{"compound": "NbSeTe", "space_group": "P63mc", "method": "rev-vdW-DF2", "conventional cell volume (Z = 2) [Å³]": 147.0}
{"compound": "zircon-type yttrium vanadate", "method": "vdW-DF-cx", "conventional cell volume [Å³]": 317.5, "number of formula units Z": 4}
{"compound": "Tl3VSeS3", "space_group": "R3m", "method": "r2SCAN+SOC", "unit cell volume (hexagonal axes, Z = 3) [Å³]": 667.5}
{"compound": "Ni2Mo2Si3Ge", "space_group": "P4mm", "method": "r²SCAN", "cell volume V [Å³]": 103.1, "number of formula units Z": 1, "volume per atom [Å³]": 12.88}
{"compound": "TmFeO3", "space_group": "Pnma", "method": "HSE", "unit-cell volume (Z = 4) [Å³]": 218.2}
{"compound": "Li3Mg13", "space_group": "Amm2", "method": "r²SCAN", "cell volume V (32 atoms) [Å³]": 702.4, "volume per atom [Å³]": 21.95}
{"compound": "BaMgIn3", "space_group": "I-4m2", "method": "mBEEF", "unit cell volume [Å³]": 294.7, "number of atoms in the cell": 10, "volume per atom [Å³]": 29.47}
{"compound": "AuCu3-type lanthanum tristannide", "method": "r2SCAN+rVV10", "unit cell volume (Z = 1) [Å³]": 108.8}
{"compound": "ScGa2Al3N6", "space_group": "Cm", "method": "PET-MAD-S 1.6 (machine-learned potential)", "volume of the conventional unit cell (Z = 2) [Å³]": 273.3, "volume per atom [Å³]": 11.39}
{"compound": "Zr3Al3C5", "space_group": "P63/mmc", "method": "GGA-PBEsol", "unit cell volume (22 atoms) [Å³]": 264.2}
{"compound": "1T-HfSe2", "space_group": "P-3m1", "method": "r2SCAN+rVV10", "volume of the conventional unit cell (3 atoms) [Å³]": 75.57}
{"compound": "GeSi9", "space_group": "I-4", "method": "r²SCAN", "volume of the conventional unit cell [Å³]": 407.8, "number of atoms in the cell": 20, "volume per atom [Å³]": 20.39}
{"compound": "LiSmSn", "space_group": "P63mc", "method": "r²SCAN", "volume of the conventional unit cell [Å³]": 584.4, "number of formula units Z": 8}
{"compound": "AlGa3N3P", "space_group": "Pm", "method": "SevenNet-l3i5 (machine-learned potential)", "cell volume V [Å³]": 106.6, "number of formula units Z": 1}
{"compound": "Ga2Al3P5", "space_group": "Cm", "method": "HSE", "unit cell volume (20 atoms) [Å³]": 408.2}
{"compound": "Tl2O2ClI", "space_group": "Pmm2", "method": "rVV10", "unit cell volume [Å³]": 145.6, "number of formula units Z": 1}
{"compound": "B1 potassium iodide", "method": "GGA-PBE", "unit-cell volume (8 atoms) [Å³]": 369.5}
{"compound": "Ca2ZnCd3Ga2Al2", "space_group": "C2", "method": "N12", "unit cell volume [Å³]": 418.5, "number of atoms in the cell": 20, "volume per atom [Å³]": 20.93}
{"compound": "RuNiBi2", "space_group": "P-3m1", "method": "vdW-DF-C09", "cell volume V (4 atoms) [Å³]": 80.78}
{"compound": "Pb2ZrO6", "space_group": "P42/mnm", "method": "r²SCAN", "volume of the unit cell [Å³]": 246.2, "number of atoms in the cell": 18}
{"compound": "ScAlN2", "space_group": "P3m1", "method": "r²SCAN", "conventional cell volume [Å³]": 45.32, "number of formula units Z": 1}
{"compound": "Cu3TaSe2S2", "space_group": "Cmm2", "method": "GGA-PBE", "unit cell volume [Å³]": 360.9, "number of formula units Z": 2}
{"compound": "Cd2Zn2Se3Te", "space_group": "P3m1", "method": "Stillinger-Weber (force field)", "volume of the conventional unit cell (8 atoms) [Å³]": 211.3}
{"compound": "SnGe3S4", "space_group": "Cmmm", "method": "PET-OMAD-S (machine-learned potential)", "conventional cell volume [Å³]": 322.5, "number of formula units Z": 2}
{"compound": "Mg8S3O5", "space_group": "C2", "method": "DFT-LDA", "unit-cell volume [Å³]": 495.2, "number of atoms in the cell": 32, "volume per atom [Å³]": 15.47}
{"compound": "TiNiAl4", "space_group": "Amm2", "method": "GGA-PBEsol", "unit cell volume (12 atoms) [Å³]": 172.3}
{"compound": "cubic perovskite strontium manganese trioxide", "method": "r2SCAN+U", "unit cell volume [Å³]": 54.80, "number of atoms in the cell": 5, "volume per atom [Å³]": 10.96}
{"compound": "LuFe2Si2", "space_group": "I4/mmm", "method": "r²SCAN", "unit cell volume (10 atoms) [Å³]": 142.1}
{"compound": "TaReS4", "space_group": "P-6m2", "method": "rev-vdW-DF2", "unit cell volume (Z = 1) [Å³]": 110.9}
{"compound": "Li2Ni2TeO6", "space_group": "C2/m", "method": "GGA-PBEsol", "remark": "not the ground state", "conventional cell volume [Å³]": 223.2, "number of atoms in the cell": 22, "volume per atom [Å³]": 10.15}
{"compound": "beta′-CuZn", "method": "r2SCAN0", "conventional cell volume (Z = 1) [Å³]": 25.20, "volume per atom [Å³]": 12.60}
{"compound": "Sc2O2ClI", "space_group": "P4mm", "method": "r²SCAN", "volume of the unit cell [Å³]": 115.5, "number of atoms in the cell": 6}